Simulation summary

r2SCAN shifted to the HSE06 gap run on cubic Na₂PtH₆ (Fm3̄m) finished: long-wavelength refractive index = 1.84, ε_∞ = 3.40, n at 589 nm = 1.89, Abbe number V_d = 27, direct optical absorption onset E_onset at 1 μm⁻¹ = 5.45 eV, calculated E_onset − E_g = 0.84 eV